First-principles data

crystal, space group, case, functional, remark, result
LiNpS2, I41/amd, -, r2SCAN, -, other spins edge below the valence band top 2.17 eV; other spins edge above the conduction band bottom 0.51 eV
Ag2GeO3, P-1, -, r2SCAN, -, density 6.89 g/cm³; energy above competing phases 54 meV/atom; cohesive energy 3.96 eV/atom
NaBaP3O9, P2_12_12_1, Na interstitial (Na_i), r²SCAN with HSE06 band edges, further charges may be stable, unpaired electrons (charge +1) 0.00; unpaired electrons (charge 0) 1
Nb3TeIBr3Cl3, Cm, -, "r²SCAN, static, by perturbation theory", -, largest static d for like polarisations 307.09 pm/V; powder-averaged static d 129.19 pm/V
Sr6Al7O16, I-43d, -, r2SCAN, -, volume 16.2 Å³/atom
Ag2ZnZr2F14, C2/m, -, GW (G0W0 from r²SCAN), -, calculated least direct gap 2.96 eV; quasiparticle weight at valence top 0.69; quasiparticle weight at conduction bottom 0.66
RuPd2Pt, P4mm, -, r2SCAN, -, nearest neighbours (Ru–Pt) 2.68 Å; nearest neighbours (Ru–Pd) 2.69 Å; nearest neighbours (Pd–Pd) 2.74 Å
Ba3CaPt, Pm-3m, -, r2SCAN, -, plasma frequency 2.63 eV; rms Fermi velocity 4.61 ×10⁵ m/s; resistivity times mean free path 33.4 ×10⁻¹⁶ Ω m²